Computed values

1. NbTe4 (P4/mcc): r2SCAN meta-GGA volume of the unit cell 302.2 Å³, number of atoms in the cell 10
2. aluminum indium selenide AlIn$_{3}$Se$_{4}$ (P1, No. 1): r²SCAN+D3(BJ) volume of the unit cell 226.5 Å³, number of formula units Z 1
3. strontium copper oxide Sr$_{2}$CuO$_{3}$ (Immm, No. 71): DFT (PBEsol) volume of the unit cell (Z = 2) 170.2 Å³
4. WMo2TaO8 (P2/m): r2SCAN meta-GGA volume of the unit cell 135.1 Å³, number of formula units Z 1, volume per atom 11.25 Å³
5. Ga3Al2BAs6 (Cm): r2SCAN meta-GGA volume of the unit cell (Z = 2) 509.6 Å³
6. BaSr2SnC (P4/mmm): HSE06 hybrid DFT volume of the unit cell (Z = 1) 157.3 Å³
7. lithium manganese selenide LiMnSe$_{2}$ (P$\bar{6}$m2, No. 187): r2SCAN meta-GGA volume of the unit cell 86.96 Å³, number of atoms in the cell 4
8. vanadium cobalt germanide V$_{4}$Co$_{7}$Ge$_{6}$ (Im$\bar{3}$m, No. 229): r2SCAN meta-GGA (remark: doubtful) volume of the unit cell (Z = 2) 430.3 Å³